DFT results

DFT (r2SCAN) gives a zinc interstitial in orthorhombic Sc$_3$TiN$_4$ (Cmmm) a binding energy (BE) of one additional Zn atom of -6.32 eV, an insertion voltage V$_{ins}$ (one Zn atom added) of -3.16 V, a lattice volume expansion due to a single zinc interstitial of 20.8 Å^3 and a change in total cell magnetisation on addition of one zinc atom of 0.00 Bohr magnetons.

DFT (r2SCAN) predicts that a zinc interstitial in orthorhombic Ti$_5$P$_3$ (Pnma) has a binding energy (BE) of one additional Zn atom of -3.27 eV, an insertion voltage V$_{ins}$ (one Zn atom added) of -1.64 V, a lattice volume expansion due to a single zinc interstitial of 18.1 Å^3 and a change in total cell magnetisation on addition of one zinc atom of 0.00 Bohr magnetons.